DFT results

hybrid DFT (HSE06) predicts that W on Nb's site in NbO(AsO4) (P4/n) has a (1+/0) thermodynamic transition level above the valence band edge of 3.57 eV, a (1+/0) thermodynamic transition level below the conduction band edge of 1.26 eV, a (0/1−) thermodynamic transition level above the valence band edge of 4.00 eV and a (0/1−) thermodynamic transition level below the conduction band edge of 0.84 eV.
DD-RSH-CAM predicts that interstitial tin in orthorhombic SnSr2 (No. 62) has a (2+/1+) thermodynamic transition level above the valence band edge of 0.02 eV, a (2+/1+) thermodynamic transition level below the conduction band edge of 0.53 eV, a (1+/0) thermodynamic transition level above the valence band edge of 0.16 eV, a (1+/0) thermodynamic transition level below the conduction band edge of 0.39 eV, a (0/1−) thermodynamic transition level above the valence band edge of 0.49 eV and a (0/1−) thermodynamic transition level below the conduction band edge of 0.06 eV.
hybrid DFT (HSE06) predicts that Cd vacancy in Cd4OS3 (Pmn21) (site 4b at 0.23 0.68 0.0) has a (4+/3+) thermodynamic transition level above the valence band edge of 0.41 eV, a (4+/3+) thermodynamic transition level below the conduction band edge of 1.36 eV, a (3+/2+) thermodynamic transition level above the valence band edge of 0.62 eV, a (3+/2+) thermodynamic transition level below the conduction band edge of 1.15 eV, a (2+/0) thermodynamic transition level above the valence band edge of 1.11 eV and a (2+/0) thermodynamic transition level below the conduction band edge of 0.66 eV.
hybrid DFT (HSE06) predicts that a sulfur-site vacancy in monoclinic zinc phosphorus trisulfide (No. 12) (8j, frac. coords. 0.25 0.33 0.25) has a (2+/0) thermodynamic transition level above the valence band edge of 0.24 eV and a (2+/0) thermodynamic transition level below the conduction band edge of 2.93 eV.